Simulation summary

- MgTe [P4_2/mnm, tetragonal]: r2SCAN conventional cell volume 281.2 Å³, number of atoms in the cell 8
- Cd6HgTe7 [R3m, rhombohedral]: Stillinger-Weber (force field) conventional cell volume (hexagonal axes) 1425 Å³, number of formula units Z 3
- HfAu4Hg [C2/m]: HISS conventional cell volume (12 atoms) 224.2 Å³
- Li2SnF6 [P-31m, trigonal]: r2SCAN+rVV10 conventional cell volume (9 atoms) 94.14 Å³, volume per atom 10.46 Å³
- Ga3PAs2 [I-4m2, tetragonal]: PBE conventional cell volume (12 atoms) 273.1 Å³
- Cu2HgSiTe2Se2 [P1]: r2SCAN conventional cell volume (8 atoms) 202.3 Å³, volume per atom 25.29 Å³
- Ti6CrWFe4 [I4/mmm, tetragonal]: r2SCAN conventional cell volume 323.1 Å³, number of atoms in the cell 24
- Co3Al2Ge [Cmmm, orthorhombic]: r2SCAN conventional cell volume (Z = 2) 137.9 Å³
- Y2PdSi [Amm2, orthorhombic]: PET-OMAD-S (machine-learned potential) conventional cell volume (Z = 2) 174.7 Å³
- TaZrCN [R3m, rhombohedral]: PBEsol conventional cell volume (hexagonal axes, Z = 3) 137.4 Å³, volume per atom 11.45 Å³
- Pb3WO6 [Fm-3m]: r2SCAN conventional cell volume (Z = 4) 637.6 Å³, volume per atom 15.94 Å³
- Ca4CdSb4 [Cmce, orthorhombic]: r2SCAN+rVV10 conventional cell volume (36 atoms) 1051 Å³, volume per atom 29.20 Å³